Calculated properties

| formula | symmetry | case | functional | result |
|---|---|---|---|---|
| BiAlCl6 | R-3 | - | PET-OMat-S+D3(BJ) (machine-learned potential) | formation energy -1.49 eV per atom |
| orthorhombic DyCl3 (dysprosium(III) chloride) | Cmcm, #63 | electrons as charge carriers | HSE06 hybrid DFT | highest power factor over relaxation time (300 K) 4.6 ×10¹⁰ W/(m K² s); highest power factor over relaxation time (600 K) 13 ×10¹⁰ W/(m K² s); highest power factor over relaxation time (900 K) 24 ×10¹⁰ W/(m K² s) |
| monoclinic ordered FrAg2CuTe1.5S0.5 | Cm, #8 | - | r2SCAN meta-GGA | mean distance from Te to its 3 nearest neighbours 2.600 Å; mean distance from S to its 3 nearest neighbours 2.339 Å |
| Ir2B | P63/mmc | - | r2SCAN meta-GGA | states at the Fermi level per eV per atom of its element (Ir 5d) 0.80; states at the Fermi level per eV per atom of its element (B 2p) 0.10 |